tetragonal TiSn2O6 (space group P4_2/mnm, no. 136); hybrid DFT (HSE06); net magnetic moment: 0.0 μB per atom
tetragonal MgIn2GeN4 (space group I-42m, no. 121); DFT (r2SCAN); net magnetic moment: 0.0 μB per atom
cubic NiGaAl (space group F-43m, no. 216), at the lattice parameters of CuGaAl; DFT-PBEsol; net magnetic moment: 0.0 μB per atom
trigonal AgCo4Ni3 (space group P3m1, no. 156), (0001) in-plane biaxial strain of -2.25%, no out-of-plane cell relaxation; optB88-vdW; net magnetic moment: 1.0 μB per atom
monoclinic Mn3FeRh6 (space group Cm, no. 8); DFT (r2SCAN); net magnetic moment: 0.8 μB per atom
monoclinic Gd4OsCl4 (space group C2/c, no. 15); r2SCAN+rVV10; net magnetic moment: 0.0 μB per atom
cubic GdN (space group Fm-3m, no. 225); DFT (r2SCAN); net magnetic moment: 3.5 μB per atom [observed: saturation moment per atom 3.3 μB (0 K)]
tetragonal Ti4PdZn5 (space group P4/mmm, no. 123); DFT (r2SCAN); net magnetic moment: 0.0 μB per atom
tetragonal RuFe2ZnC (space group P4/mmm, no. 123); DFT (r2SCAN); net magnetic moment: 0.9 μB per atom
tetragonal LaNi4As2 (space group P4_2/mnm, no. 136); DFT (r2SCAN) (remark: the magnetic order is undecided); net magnetic moment: 0.1 μB per atom
1T-FeI2; r2SCAN+U+rVV10 (remark: in its own antiferromagnetic order); net magnetic moment: 0.0 μB per atom
tetragonal ordered Rb0.5Na0.5CuF3 (space group P4/mmm, no. 123); DFT (r2SCAN); net magnetic moment: 0.2 μB per atom
monoclinic CoInNi4 (space group Pm, no. 6); DFT-PBEsol; net magnetic moment: 0.5 μB per atom
Ta8Cr (space group I4/mmm); DFT (r2SCAN); net magnetic moment: 0.0 μB per atom
triclinic FeP2TeO8 (space group P-1, no. 2); r2SCAN+U; net magnetic moment: 0.0 μB per atom
orthorhombic EuZrS3 (space group Pnma, no. 62); DFT (r2SCAN); net magnetic moment: 0.0 μB per atom
tetragonal TiMnIrNi (space group P4_2/mmc, no. 131), at the lattice parameters of TiMnIrRu; DFT (r2SCAN); net magnetic moment: 1.0 μB per atom
orthorhombic K2MnTiS4 (space group Fddd, no. 70); r2SCAN+rVV10; net magnetic moment: 0.0 μB per atom
triclinic WTe3O12 (space group P-1, no. 2); r2SCAN+rVV10; net magnetic moment: 0.0 μB per atom
Sc3NiIn2 (space group P4/mmm); DFT-PBEsol; net magnetic moment: 0.1 μB per atom
orthorhombic CsMgZnBiSe (space group C222_1, no. 20); DFT (r2SCAN); net magnetic moment: 0.0 μB per atom
monoclinic FeV2S4 (space group C2/m, no. 12); DFT (r2SCAN); net magnetic moment: 0.0 μB per atom
orthorhombic Na3Cu4S4 (space group Pbam, no. 55); DFT (r2SCAN); net magnetic moment: 0.0 μB per atom
Ta5MnFe4 (space group P4/mmm); DFT (r2SCAN); net magnetic moment: 0.4 μB per atom